r2SCAN gives Zr4PdAg (space group Cmmm) an elastic stiffness C44 of 64.1 GPa, an elastic stiffness C55 of 66.0 GPa and an elastic stiffness C66 of 64.5 GPa.
r2SCAN predicts that Zr2CuSi2 (space group C2/m) has an elastic stiffness C44 of 123 GPa, an elastic stiffness C55 of 92.1 GPa, an elastic stiffness C66 of 112 GPa, an elastic stiffness C15 of -0.4 GPa, an elastic stiffness C25 of -0.8 GPa and an elastic stiffness C35 of 3.6 GPa.
r2SCAN gives NiRhZnIn (space group Pmmm) an elastic stiffness C11 of 207 GPa, an elastic stiffness C12 of 146 GPa, an elastic stiffness C13 of 151 GPa, an elastic stiffness C22 of 242 GPa, an elastic stiffness C23 of 90.9 GPa and an elastic stiffness C33 of 260 GPa.
r2SCAN gives SnIrO4 (space group Cmmm) an elastic stiffness C11 of 413 GPa, an elastic stiffness C12 of 27.2 GPa, an elastic stiffness C13 of 170 GPa, an elastic stiffness C22 of 513 GPa, an elastic stiffness C23 of 167 GPa and an elastic stiffness C33 of 544 GPa.
r2SCAN+U gives LiV2O5 (space group Pmn21) an elastic stiffness C11 of 181 GPa, an elastic stiffness C12 of 38.5 GPa, an elastic stiffness C13 of 90.1 GPa, an elastic stiffness C22 of 49.9 GPa, an elastic stiffness C23 of 22.6 GPa and an elastic stiffness C33 of 172 GPa.
r2SCAN+rVV10 predicts that SrCa3Pd2 (space group C2/m) has an elastic stiffness C46 of -5.6 GPa.
r2SCAN gives AgTiMoO6 (space group P1) an elastic stiffness C45 of -2.5 GPa, an elastic stiffness C46 of -1.4 GPa and an elastic stiffness C56 of 4.4 GPa.
r2SCAN predicts that Y2(SeO3)3 (space group P63/m) has an elastic stiffness C11 of 14.5 GPa, an elastic stiffness C12 of 8.4 GPa, an elastic stiffness C13 of 3.5 GPa, an elastic stiffness C33 of 56.9 GPa and an elastic stiffness C44 of 5.4 GPa.
r2SCAN predicts that hollandite-type KIr4O8 (space group I4/m) has an elastic stiffness C11 of 170 GPa, an elastic stiffness C12 of 128 GPa, an elastic stiffness C13 of 96.5 GPa, an elastic stiffness C33 of 430 GPa, an elastic stiffness C44 of 59.5 GPa and an elastic stiffness C66 of 26.6 GPa.
r2SCAN predicts that DyCuW2O8 (space group P-1) has an elastic stiffness C45 of -15.3 GPa, an elastic stiffness C46 of -0.4 GPa and an elastic stiffness C56 of 9.2 GPa.
r2SCAN predicts that Mg8Rh2Au (space group C2/m) has an elastic stiffness C46 of 3.7 GPa.
r2SCAN+rVV10 gives C28H32O4S2 (space group P-1) an elastic stiffness C24 of 7.4 GPa, an elastic stiffness C25 of -6.7 GPa, an elastic stiffness C26 of -10.3 GPa, an elastic stiffness C34 of 1.4 GPa, an elastic stiffness C35 of 1.8 GPa and an elastic stiffness C36 of -1.8 GPa.
r2SCAN gives YZrNi4Ga2 (space group P-6m2) an elastic stiffness C11 of 228 GPa, an elastic stiffness C12 of 114 GPa, an elastic stiffness C13 of 83.5 GPa, an elastic stiffness C33 of 177 GPa and an elastic stiffness C44 of 46.3 GPa.
r2SCAN predicts that AgCrTiS4 (space group P2) has an elastic stiffness C44 of 7.6 GPa, an elastic stiffness C55 of 11.0 GPa, an elastic stiffness C66 of 46.0 GPa, an elastic stiffness C15 of 3.2 GPa, an elastic stiffness C25 of 4.8 GPa and an elastic stiffness C35 of 9.7 GPa.
r2SCAN predicts that Zr2MnIr2CuAl2 (space group P-4m2) has an elastic stiffness C11 of 248 GPa, an elastic stiffness C12 of 100 GPa, an elastic stiffness C13 of 151 GPa, an elastic stiffness C33 of 196 GPa, an elastic stiffness C44 of 69.7 GPa and an elastic stiffness C66 of 27.2 GPa.
r2SCAN+rVV10 predicts that Ba3WN3 (space group P63/m) has an elastic stiffness C11 of 75.5 GPa, an elastic stiffness C12 of 23.3 GPa, an elastic stiffness C13 of 38.6 GPa, an elastic stiffness C33 of 101 GPa and an elastic stiffness C44 of 25.8 GPa.
r2SCAN+rVV10 gives BaBi2F12 (space group P1) an elastic stiffness C44 of 15.5 GPa, an elastic stiffness C55 of 11.2 GPa, an elastic stiffness C66 of 6.9 GPa, an elastic stiffness C14 of 1.0 GPa, an elastic stiffness C15 of -5.0 GPa and an elastic stiffness C16 of 1.7 GPa.
r2SCAN predicts that Pd4Au3Ga (space group I4/mmm) has an elastic stiffness C11 of 213 GPa, an elastic stiffness C12 of 122 GPa, an elastic stiffness C13 of 161 GPa, an elastic stiffness C33 of 194 GPa, an elastic stiffness C44 of 74.0 GPa and an elastic stiffness C66 of 32.9 GPa.
r2SCAN predicts that Ag3Zn2F8 (space group C2/m) has an elastic stiffness C11 of 74.2 GPa, an elastic stiffness C12 of 52.6 GPa, an elastic stiffness C13 of 25.1 GPa, an elastic stiffness C22 of 115 GPa, an elastic stiffness C23 of 26.5 GPa and an elastic stiffness C33 of 35.7 GPa.
r2SCAN gives Au3As (space group Pmmn) an elastic stiffness C44 of 33.0 GPa, an elastic stiffness C55 of 9.3 GPa and an elastic stiffness C66 of 8.1 GPa.
r2SCAN predicts that Sc6CS2 (space group P21/c) has an elastic stiffness C44 of 60.5 GPa, an elastic stiffness C55 of 52.4 GPa, an elastic stiffness C66 of 51.7 GPa, an elastic stiffness C15 of -3.7 GPa, an elastic stiffness C25 of 8.4 GPa and an elastic stiffness C35 of -17.9 GPa.
r2SCAN gives SrCa5Mg2 (space group Immm) an elastic stiffness C11 of 23.9 GPa, an elastic stiffness C12 of 13.7 GPa, an elastic stiffness C13 of 12.1 GPa, an elastic stiffness C22 of 32.8 GPa, an elastic stiffness C23 of 15.1 GPa and an elastic stiffness C33 of 32.0 GPa.
r2SCAN+U gives BaCrO3 (space group C2221) an elastic stiffness C44 of 68.9 GPa, an elastic stiffness C55 of 62.9 GPa and an elastic stiffness C66 of 77.8 GPa.
r2SCAN predicts that BiRuO4 (space group Pc) has an elastic stiffness C44 of 108 GPa, an elastic stiffness C55 of 48.7 GPa, an elastic stiffness C66 of 28.8 GPa, an elastic stiffness C15 of 24.3 GPa, an elastic stiffness C25 of -14.9 GPa and an elastic stiffness C35 of 25.3 GPa.